## Pt₄TaTiZn₂ (P4/mmm)
r²SCAN results
remark: the magnetic order is undecided
net spin moment: 0.09 μB per atom

## Cr₅Ge₃ (I4/mcm)
r²SCAN results
net spin moment: 0.00 μB per atom

## tetragonal molybdenum(IV) oxide
WC results
net spin moment: 0.63 μB per atom

## BCo₆Hf₂ (Fm-3m), -0.75% biaxial strain in the (001) plane
GGA-PBEsol results
net spin moment: 0.19 μB per atom

## CsO₆Rh₃ (Cmcm)
r²SCAN results
remark: the magnetic order is undecided
net spin moment: 0.06 μB per atom

## Sc6ZrIn (P4/mmm)
r²SCAN results
net spin moment: 0.00 μB per atom

## Ca₅Zn₃ (I4/mcm)
r²SCAN results
net spin moment: 0.05 μB per atom

## BiGaGe₂ (I-42d)
r2SCAN+rVV10 results
net spin moment: 0.00 μB per atom

## Ti2Se3 (R-3)
r²SCAN results
net spin moment: 0.16 μB per atom

## Ge₂Pt₇Sc (I4/mmm)
r²SCAN results
net spin moment: 0.00 μB per atom

## TiTaMoCo (P4mm)
r²SCAN results
net spin moment: 0.00 μB per atom

## Al₄Co₃Cu (P4/mmm)
r²SCAN results
net spin moment: 0.00 μB per atom

## Hf7Cu10 (Cmce)
r²SCAN results
net spin moment: 0.00 μB per atom

## Ba₃CaFe₂O₉ (P-3m1)
rMS-RPBEl results
net spin moment: 0.00 μB per atom

## Ce₄PuS₁₀ (I4/m)
r²SCAN results
net spin moment: 0.00 μB per atom

## Li₄N₂Ni (Pmm2)
r²SCAN results
remark: the magnetic order is undecided
net spin moment: 0.10 μB per atom